{"compound": "CoNi2Pd3", "space_group": "Pmmn, No. 59", "method": "r²SCAN", "Co-site V_zz [×10²¹ V/m²]": -2.89, "(V_xx − V_yy)/V_zz at the Co site": 0.69, "magnitude of the Co quadrupole coupling constant [MHz]": 29.4, "highest Co NQR frequency [MHz]": 5.98, "Ni-site V_zz [×10²¹ V/m²]": -1.63, "(V_xx − V_yy)/V_zz at the Ni site": 0.18}
{"compound": "RbPrZnS3", "space_group": "Pnma, No. 62", "method": "r2SCAN+rVV10", "B_0 [GPa]": 52}
{"compound": "Cu3Au-type CrPt3", "system": "biaxially strained by -3% in the (110) plane", "method": "WC", "electronic DOS in a window of about ±0.2 eV centered on the Fermi energy [states/eV per atom]": 1.063, "Fermi velocity averaged over the Fermi surface [10⁵ m/s]": 3.378, "electron spin polarization in an energy window around E_F [%]": 58.25, "maximum spin magnetic moment on a single atom [Bohr magnetons]": 2.590, "experiment": "unstrained CrPt3 (Pm-3m): ordered moment = 2.22 μB (for Cr, 300 K, ordered alloy)"}
{"compound": "Ag (111) grown on PoO2 (111)", "method": "r2SCAN+rVV10", "shortest interatomic distance across the interface [Å]": 2.32, "interfacial dipole [eV]": 0.0126}
{"compound": "BaCu2Al", "space_group": "R-3m, No. 166", "method": "r²SCAN", "shear modulus μ [GPa]": 23.0, "Young's modulus of elasticity [GPa]": 60.5, "Poisson's ratio (μ)": 0.31, "crystal density [g/cm^3]": 5.27, "B [GPa]": 52.8, "A_U": 4.1}
{"compound": "NiCu", "space_group": "Pmma, No. 51", "method": "r2SCAN + SOC", "orbital moment per Ni atom (M ∥ a) [Bohr magnetons]": 0.037, "m_orb(Ni) for M ∥ b [Bohr magnetons]": 0.040}
{"compound": "AlMoSiN", "space_group": "P6_3mc, No. 186", "method": "PBEsol", "electronic DOS in a window of about ±0.2 eV centered on the Fermi energy [states/eV per atom]": 0.478, "G_H [GPa]": 82.42, "Young's modulus (Voigt–Reuss–Hill average) [GPa]": 216.3, "C11 [GPa]": 324.0, "C12 [GPa]": 129.7, "C13 [GPa]": 111.4}
{"compound": "Bi4Te3", "space_group": "R-3m, No. 166", "method": "r2SCAN+rVV10", "Im ε_inter at ħω = 0.5 eV": 28, "Im ε_inter at ħω = 0.75 eV": 24, "Im ε_inter at ħω = 1 eV": 25, "Im ε_inter at ħω = 1.25 eV": 26, "Im ε_inter at ħω = 1.5 eV": 31, "Im ε_inter at ħω = 2 eV": 51}
{"compound": "InMoO4F", "space_group": "C2/m", "system": "electrons", "method": "HSE06 + SOC", "maximum S²σ/τ at 300 K [×10¹⁰ W/(m K² s)]": 11, "maximum S²σ/τ at 600 K [×10¹⁰ W/(m K² s)]": 19, "maximum S²σ/τ at 900 K [×10¹⁰ W/(m K² s)]": 22}
{"compound": "CaAuGa", "space_group": "P-6m2, No. 187", "method": "r²SCAN", "hyperbolic bandwidth [eV]": 0.07, "interband ε_2 averaged over 800–2500 nm": 16}
{"compound": "Pt5AgSi", "space_group": "P4/mmm, No. 123", "method": "r²SCAN", "mean atoms-in-molecules (AIM) charge on Pt [e]": -0.42, "mean atoms-in-molecules (AIM) charge on Ag [e]": 0.34, "mean atoms-in-molecules (AIM) charge on Si [e]": 1.74}
{"compound": "Sr2Bi2O2Se3", "space_group": "C2/m", "system": "Se on O's site, in the growth that favours it most", "method": "r2SCAN with HSE06 band edges", "remark": "further charges may be stable", "energy of defect formation with the Fermi level at the gap centre [eV]": 1.83}
{"compound": "MgPb3Sn2Se6", "space_group": "P3m1, No. 156", "method": "PBEsol", "formation energy from the elements [eV atom⁻¹]": -0.61}
{"compound": "Na3NpO4(OH)2·2H2O", "space_group": "P2_1/c, No. 14", "method": "HSE06", "calculated E_g (direct) [eV]": 3.60, "bandgap calculated with spin–orbit coupling (SOC) [eV]": 3.23, "calculated minimum direct band gap with spin-orbit coupling [eV]": 3.23}
{"compound": "La6CoRhIn2", "space_group": "P-1", "method": "r²SCAN", "mean atomic volume [Å³/atom]": 31.5}
{"compound": "Ga3B3As4Bi2", "space_group": "P3m1, No. 156", "system": "ε_[11-20] = +1.5%, uniaxial", "method": "PET-OMAD-S (machine-learned potential)", "elastic strain energy [meV per atom]": 1.560, "axial stress under uniaxial loading (tensile positive) [GPa]": 1.622}
{"compound": "amorphous Co74Ge13Sc13", "method": "r²SCAN", "remark": "a learned potential made the glass", "harmonic heat capacity at 500 K [kJ/(kg K)]": 0.412, "harmonic heat capacity at 600 K [kJ/(kg K)]": 0.416}
{"compound": "Hf2Ta2Ni4ZnSn3", "space_group": "P-42m, No. 111", "method": "r²SCAN", "mean atomic volume [Å³/atom]": 17.6}
{"compound": "W2Mo3AlN6", "space_group": "P3m1, No. 156", "method": "r2SCAN+SOC", "electronic DOS in a window of about ±0.4 eV centered on the Fermi energy [states/eV per atom]": 0.554}
{"compound": "LaIrZn", "space_group": "P-6m2, No. 187", "method": "HSEsol", "electronic DOS in a window of about ±0.2 eV centered on the Fermi energy [states/eV per atom]": 0.385, "Fermi velocity averaged over the Fermi surface [10⁵ m/s]": 5.069, "C11 [GPa]": 138.4, "C12 [GPa]": 156.2, "C13 [GPa]": 67.55, "C33 [GPa]": 115.3}
{"compound": "Co2NiPd", "space_group": "P4/nmm, No. 129", "method": "r²SCAN", "remark": "metallic, and in good metals electrons carry most of the heat", "B/G": 2.30, "longitudinal sound velocity [km s⁻¹]": 5.68, "v_t [km s⁻¹]": 2.98, "average elastic wave velocity v_m [km s⁻¹]": 3.33, "Debye temperature T_D [K]": 435, "minimal lattice thermal conductivity (k_min) [W m⁻¹ K⁻¹]": 1.2}
{"compound": "Ba3Ta2Se8", "space_group": "P2, No. 3", "method": "r2SCAN+rVV10", "electron DOS mass m_de [m_e]": 0.47, "N_C (300 K) [cm^-3]": 8.2e+18, "ΔE to next CB [eV]": 0.36, "m_h [m_e]": 0.86, "density-of-states mass m_d* for holes [m_e]": 0.87, "effective density of states at the valence band edge at 300 K [cm^-3]": 2e+19}
{"compound": "WSe2", "space_group": "P-6m2, No. 187", "system": "T/K = 600", "method": "r2SCAN+rVV10", "Λ_median of heat-carrying phonons [nm]": 71, "median v_g of heat-carrying phonons [km s⁻¹]": 2.6, "thermal-conductivity-weighted median phonon lifetime [ps]": 24}
{"compound": "NaGd(SeO4)2", "space_group": "P-1, No. 2", "method": "r2SCAN shifted to the HSE06 gap", "refractive index in the long-wavelength limit": 1.75, "high-frequency relative permittivity": 3.07, "refractive index at 589 nm": 1.77, "optical anisotropy Δn in the long-wavelength limit": 0.056, "double refraction for 589 nm light": 0.059, "Abbe number (ν_d)": 52}
{"compound": "Hf3Si deposited on a-ZrO2", "method": "r2SCAN with HSE06 band edges", "remark": "a learned potential made the glass; doubtful", "Schottky barrier to the valence band [eV]": 4.207}
{"compound": "CsAuF3", "space_group": "C2/m, No. 12", "method": "r²SCAN", "Cs-site V_zz [×10²¹ V/m²]": 3.12, "(V_xx − V_yy)/V_zz at the Cs site": 0.30, "magnitude of the Cs quadrupole coupling constant [MHz]": 0.259, "highest Cs NQR frequency [MHz]": 0.055}
{"compound": "Mn3Fe7Co2Pd2", "space_group": "P4mm, No. 99", "method": "r²SCAN", "remark": "doubtful: the result may owe much to the strain of another method's geometry", "maximum spin magnetic moment on a single atom [Bohr magnetons]": 3.047}
{"compound": "interface between RuGa and c-BN (001)", "method": "r2SCAN with HSE06 band edges", "remark": "this method failed its lab check", "Schottky barrier to the conduction band [eV]": 3.54, "Schottky barrier to the valence band [eV]": 2.24}
{"compound": "Rh3Cu", "space_group": "I4/mmm", "system": "(100) surface, 3.7 Å film", "method": "HSE03", "work function [eV]": 4.97}
{"compound": "CsRb2ScF6", "space_group": "Fm-3m", "method": "r²SCAN", "formation energy from the elements [eV atom⁻¹]": -3.47}
{"compound": "Bi2ScCrO6", "space_group": "P2_1/c, No. 14", "method": "r2SCAN+U", "magnetization M [Bohr magnetons per atom]": 0.00}
{"compound": "WPtRh", "space_group": "P4/nmm, No. 129", "method": "r²SCAN", "lowest optical-branch frequency at the BZ center (negative for an imaginary mode) [cm^-1]": 44.57}